First-principles data

hybrid DFT (HSE06) run on orthorhombic ZnSc4Se3 [No. 65] finished: computed band-gap energy = 0.0 eV
DFT (r2SCAN) run on aluminium nitride, complex formed by B incorporated on the Al sublattice and B incorporated on the Al sublattice (remark: some electrons of B_Al–B_Al(-2) may be the host's own) finished: trap level Et − Ev (2−/0) = 4.53 eV
r²SCAN0 run on trigonal Ga3AlNP3 [No. 156] finished: computed widest gap in the density of states around EF = 1.170 eV, computed occupied-unoccupied gap = 1.170 eV
r²SCAN with HSE06 band edges run on ZnTi(BO3)2 [P21/c], Zn vacancy finished: trap level Et − Ev (+/2+) = 0.68 eV, trap depth Ec − Et (+/2+) = 3.70 eV, trap level Et − Ev (2−/−) = 1.15 eV, trap depth Ec − Et (2−/−) = 3.24 eV
DFT (r2SCAN) run on pyrochlore Mn2Sc2O7 finished: mass density = 4.72 g/cm3, signed distance to the hull of all other phases (positive above) = -25 meV per atom, atomisation energy per atom = 6.00 eV per atom
DFT (r2SCAN) run on chalcopyrite beryllium silicon nitride finished: phonon free energy at 50 K = 118 meV per atom, phonon free energy at 100 K = 118 meV per atom, phonon free energy at 200 K = 116 meV per atom, phonon free energy at 298 K = 111 meV per atom, phonon free energy at 600 K = 70 meV per atom, phonon free energy at 1000 K = -32 meV per atom
r²SCAN+rVV10 run on CoTa2Se5 [Cmcm] finished: Drude plasma energy ħΩ_p = 1.68 eV, rms band velocity at the Fermi level = 3.23 ×10⁵ m/s, ρλ = 64.0 ×10⁻¹⁶ Ω m², plasma frequency along the direction where it is lowest = 0.46 eV, maximum plasma frequency = 2.71 eV, resistivity–mean free path product along the best axis = 26.8 ×10⁻¹⁶ Ω m²
DFT (LDA) run on cubic NbWCo4 [No. 216] finished: magnetization M = 0.2 μ_B/atom